First-principles data

Formula & Space group & Functional & Result \\
\hline
Mn2Co4Ga2C & I4/mmm & DFT-r2SCAN & per-atom electron population of the occupied Mn(3d) states 5.7; centre of gravity of the occupied Mn 3d states with respect to the Fermi energy -2.69 eV; per-atom electron population of the occupied Co(3d) states 7.8; centre of gravity of the occupied Co 3d states with respect to the Fermi energy -2.23 eV; per-atom electron population of the occupied Ga(4s) states 1.2; centre of gravity of the occupied Ga 4s states with respect to the Fermi energy -7.57 eV \\
CoNiSb$_{6}$ & #12 & DFT-r2SCAN & per-atom electron population of the occupied Sb(5p) states 3.3; centre of gravity of the occupied Sb 5p states with respect to the Fermi energy -3.63 eV \\
LaAu2Al4Si & P4/nmm & DFT-r2SCAN & per-atom electron population of the occupied La(5d) states 2.3; centre of gravity of the occupied La 5d states with respect to the Fermi energy -2.86 eV; per-atom electron population of the occupied La(4f) states 0.2; centre of gravity of the occupied La 4f states with respect to the Fermi energy -1.87 eV; per-atom electron population of the occupied Au(5d) states 9.5; centre of gravity of the occupied Au 5d states with respect to the Fermi energy -6.33 eV \\
Ca$_{4}$LaAg$_{5}$ & #123 & DFT-r2SCAN & per-atom electron population of the occupied La(5d) states 2.5; centre of gravity of the occupied La 5d states with respect to the Fermi energy -1.70 eV; per-atom electron population of the occupied La(4f) states 0.1; centre of gravity of the occupied La 4f states with respect to the Fermi energy -1.58 eV; per-atom electron population of the occupied Ag(4d) states 9.9; centre of gravity of the occupied Ag 4d states with respect to the Fermi energy -5.05 eV \\
Ti$_{4}$In$_{2}$C & #141 & DFT-r2SCAN & per-atom electron population of the occupied C(2p) states 3.4; centre of gravity of the occupied C 2p states with respect to the Fermi energy -3.75 eV \\
Pt$_{3}$Te$_{2}$ & #15 & DFT-r2SCAN & per-atom electron population of the occupied Pt(5d) states 9.0; centre of gravity of the occupied Pt 5d states with respect to the Fermi energy -3.42 eV; per-atom electron population of the occupied Te(5s) states 1.8; centre of gravity of the occupied Te 5s states with respect to the Fermi energy -12.37 eV; per-atom electron population of the occupied Te(5p) states 4.0; centre of gravity of the occupied Te 5p states with respect to the Fermi energy -4.74 eV \\
CoTiRuO$_{6}$ & #163 & r²SCAN+U & per-atom electron population of the occupied Co(3d) states 7.1; centre of gravity of the occupied Co 3d states with respect to the Fermi energy -3.06 eV; per-atom electron population of the occupied Ti(3d) states 1.9; centre of gravity of the occupied Ti 3d states with respect to the Fermi energy -3.95 eV; per-atom electron population of the occupied Ru(4d) states 5.5; centre of gravity of the occupied Ru 4d states with respect to the Fermi energy -4.69 eV \\
Au5SnSb2 & P21/m & DFT-r2SCAN & per-atom electron population of the occupied Au(5d) states 9.7; centre of gravity of the occupied Au 5d states with respect to the Fermi energy -4.75 eV; per-atom electron population of the occupied Sn(5s) states 1.7; centre of gravity of the occupied Sn 5s states with respect to the Fermi energy -7.30 eV; per-atom electron population of the occupied Sn(5p) states 2.7; centre of gravity of the occupied Sn 5p states with respect to the Fermi energy -3.60 eV \\
HfRhGe & #62 & DFT-r2SCAN & per-atom electron population of the occupied Ge(4p) states 3.0; centre of gravity of the occupied Ge 4p states with respect to the Fermi energy -3.78 eV \\
Pd2CuSn & Pmmn & DFT-r2SCAN & per-atom electron population of the occupied Sn(5p) states 2.8; centre of gravity of the occupied Sn 5p states with respect to the Fermi energy -4.14 eV \\
AgGa$_{2}$Al & #160 & DFT-r2SCAN & per-atom electron population of the occupied Al(3p) states 1.9; centre of gravity of the occupied Al 3p states with respect to the Fermi energy -5.06 eV \\
Fr5Rb3F8 & R-3m & DFT-r2SCAN & per-atom electron population of the occupied Rb(4p) states 6.0; Rb 4p-band center vs. VBM (occupied states) -7.99 eV; per-atom electron population of the occupied F(2p) states 5.8; F 2p-band center vs. VBM (occupied states) -0.66 eV \\